DFT results

ZnY$_6$Si$_2$S$_{14}$ (space group P3) by HSE06 -> calculated least direct gap 3.18 eV, calculated band gap with spin-orbit coupling 3.09 eV
europium tantalum oxide EuTa$_6$O$_{16}$ (space group Amm2) by HSE06 -> calculated least direct gap 1.03 eV